First-principles data

compound; space group; method; result
ScAsS3; P21/m, no. 11; r2SCAN+D3(BJ); unit cell volume (10 atoms) 213.2 Å³
GaAlAs2; Pmm2; PBEsol; "unit cell volume 273.9 Å³; number of formula units Z 3; volume per atom 22.83 Å³"
CrCuRbF6; C2, no. 5; r2SCAN+rVV10; unit cell volume (72 atoms) 1012 Å³
RbHPo; Amm2, no. 38; r2SCAN; unit cell volume (12 atoms) 408.9 Å³
Ga8P4As3Sb; P3m1, no. 156; PBEsol; "unit cell volume 352.4 Å³; number of formula units Z 1"
theta-aluminum oxide; -; r2SCAN+rVV10; unit cell volume (Z = 4) 186.2 Å³
CuTi2N; P63/mmc, no. 194; r2SCAN; unit cell volume (8 atoms) 99.12 Å³
NiSnSe4; Imma; r2SCAN; unit cell volume (24 atoms) 575.8 Å³
NbTa3S6; P6322, no. 182; r2SCAN+rVV10; unit cell volume (20 atoms) 363.6 Å³
TaTiC; P3m1; PET-OMAD-S (machine-learned potential); "unit cell volume 39.56 Å³; number of formula units Z 1"
RuNi16Mn15; Fm-3m, no. 225; r2SCAN; unit cell volume (Z = 4) 1587 Å³
ZrAlSi; Cmcm; r2SCAN; "unit cell volume 213.2 Å³; number of formula units Z 4"
Al6PN5; P31m; PBEsol; "unit cell volume 140.6 Å³; number of formula units Z 1"
BeMg2La2Si3; Amm2, no. 38; r2SCAN; "unit cell volume 338.7 Å³; number of formula units Z 2"
In3Sb3SeS8; Cm; PBE+D3(BJ); "unit cell volume 697.0 Å³; number of atoms in the cell 30"
KLiBr2; P4/mmm; PBEsol; "unit cell volume 115.1 Å³; number of formula units Z 1; volume per atom 28.77 Å³"